DFT results

Task: estimate the r2SCAN+rVV10 result for Mg2SbO3(OH)3 (Cm).
Answer: enthalpy of formation -1.93 eV per atom

Q: What does r²SCAN give for AgCu2Sb (P-6m2)?
A: The enthalpy of formation is 0.19 eV per atom.

As measured, ZnSiP2 (I-42d) has a formation enthalpy of -123.9 kJ/mol.
Q: What does r2SCAN+rVV10 give for chalcopyrite ZnSiP2 (I-42d)?
A: The enthalpy of formation is -0.40 eV per atom.

Q: What does r2SCAN+rVV10 give for RaInSn4 (P6/mmm)?
A: The enthalpy of formation is -0.29 eV per atom.

Task: estimate the r²SCAN result for LuRu3B2 (P6/mmm).
Answer: enthalpy of formation -0.51 eV per atom

Measurements on Ag2F (P-3m1) find a formation enthalpy of -211 kJ/mol, or -0.729 eV/atom (298.15 K).
Q: What does r²SCAN give for silver subfluoride (Ag2F) (P-3m1)?
A: The enthalpy of formation is -0.85 eV per atom.

Task: estimate the r²SCAN result for LiO3 (Imm2).
Answer: enthalpy of formation -0.66 eV per atom

Task: estimate the r²SCAN result for PbLu2O4 (Pnma).
Answer: enthalpy of formation -3.04 eV per atom

Q: What does HSE give for Ba2CaMoO6 (I4/m)?
A: The enthalpy of formation is -2.72 eV per atom.

Q: What does r²SCAN give for Li2MgHfO4 (Imm2)?
A: The enthalpy of formation is -2.99 eV per atom.

Task: estimate the r²SCAN result for Nd2Os3B5 (C2).
Answer: enthalpy of formation -0.31 eV per atom

Task: estimate the GGA-PBE result for ZnGeN2 (Pmn21).
Answer: enthalpy of formation -0.02 eV per atom

Q: What does r²SCAN give for YbPdH3 (Pm-3m)?
A: The enthalpy of formation is -0.57 eV per atom.

Q: What does r²SCAN give for LiCaMgSiN3 (C2/m)?
A: The enthalpy of formation is -1.20 eV per atom.

Task: estimate the r²SCAN result for Gd(CN2)F (Cmcm).
Answer: enthalpy of formation -1.82 eV per atom

Task: estimate the HSE06+D3 result for TlGaNH (P3m1) (no spin).
Answer: enthalpy of formation -0.12 eV per atom